| Compound | Symmetry | System | measured | Theory | Remark | Result |
|---|---|---|---|---|---|---|
| PbF3 | P42/mcm | - | - | r²SCAN | - | density 6.91 g/cc; cohesive energy (E_coh) 3.66 eV atom⁻¹ |
| Ti13Al3H4 | Im-3m | - | - | r²SCAN | - | cell volume per atom 13.6 A^3/atom |
| Li3YBr4Cl2 | C2 | - | - | HSE06 | - | calculated bandgap 5.31 eV |
| rocksalt magnesium selenide | - | uniaxial strain ε = +1.5% along [110] | - | PBE | doubtful | CBM effective mass 0.29 m_0 |
| SrCuTeF | P4/nmm | - | - | DD-r²SCANH with spin-orbit coupling | - | Eg^dir − Eg (DD-r2SCANH) 0.00 eV |
| half-Heusler lithium zinc arsenide | - | - | - | PET-OMAD-S (machine-learned potential) | - | cell volume per atom 16.9 A^3/atom |
| Nb2O4BrF | Cm, #8 | - | - | r²SCAN+D4 | - | density 4.55 g/cc |
| Tl2Au2SiS4 | Ibam | - | - | r²SCAN | - | density 7.17 g/cc; E_compound − E_competing phases 55 meV per atom; cohesive energy (E_coh) 3.53 eV atom⁻¹ |
| VLiOF4 | P-1, #2 | - | - | r²SCAN | - | heat of formation -2.92 eV atom⁻¹ |
| NiLaBN | P4/nmm, #129 | - | - | r²SCAN+rVV10 | - | density 7.18 g/cc; E_compound − E_competing phases -2 meV per atom; cohesive energy (E_coh) 6.14 eV atom⁻¹; density of states at the Fermi energy 0.43 per eV per atom |
| GaBAs2 | P-4m2, #115 | uniaxial strain ε = -3.6% along [110] | - | SCAN | - | strain-induced change in total energy 9.403 meV per atom; uniaxial normal stress (compression negative) -4.545 GPa |
| zirconium mononitride | P63/mmc, #194 | biaxially strained by -1.5% in the (0001) plane | unstrained ZrN (NaCl type, Fm-3m): band gap 0 eV (a metal, no gap) | PBE | - | calculated bandgap 0.00 eV |